First-principles data

At the rev-vdW-DF2 level, Nb$_3$VS$_{12}$ in P1, triclinic shows a mixing enthalpy with respect to P$\bar{1}$ NbS$_3$ and P$\bar{1}$ VS$_3$ of 1.657 meV atom⁻¹.